DFT results

tetragonal MnZrGe$_2$ (P4/nmm) / r2SCAN / absolute value of eQV_zz/h at the manganese nucleus: 16.7 MHz / highest NQR transition frequency for Mn: 5.02 MHz
Pt (111)/GaAsO$_4$ (0001), lattice match 2 / r2SCAN+rVV10 with HSE06 band edges (remark: this method failed a lab check: a barrier's change between two metals on one substrate) / electron barrier height: 1.53 eV / hole barrier height: 3.78 eV
Ca4ReN5 (I4) / r2SCAN / mean atoms-in-molecules (AIM) basin volume for Ca: 12.0 Å^3 / mean atoms-in-molecules (AIM) basin volume for Re: 11.6 Å^3 / mean atoms-in-molecules (AIM) basin volume for N: 15.7 Å^3
cavoite (V$_3$CaO$_7$) / r2SCAN+U / centroid of the Ca-projected phonon DOS: 212 cm^-1 / centroid of the V-projected phonon DOS: 364 cm^-1 / centroid of the O-projected phonon DOS: 445 cm^-1
monoclinic IrSnGaS$_2$ (Cm) / r2SCAN / second-order elastic constant C$_{44}$: 58.9 GPa / second-order elastic constant C$_{55}$: 84.6 GPa / second-order elastic constant C$_{66}$: 49.1 GPa / second-order elastic constant C$_{15}$: 18.5 GPa / second-order elastic constant C$_{25}$: -29.4 GPa / second-order elastic constant C$_{35}$: 21.2 GPa
rhombohedral BiTlPo$_2$ (R$\bar{3}$m) / r2SCAN+rVV10 / theoretical smallest valence-to-conduction band separation at the same k-point: 0.14 eV / theoretical electronic band gap E$_g$ with SOC included: 0.00 eV
Gd3UO4Br4 (Amm2) / r2SCAN+rVV10 / modulus of the Gd atomic spin moment with SO coupling: 6.80 μ_B / modulus of the U atomic spin moment with SO coupling: 2.14 μ_B
Zn2AgB (R3m) / PET-OMat-S (machine-learned potential) / minimum optical phonon frequency ω$_{min}$ at the Γ point (imaginary modes negative): 67.50 cm^-1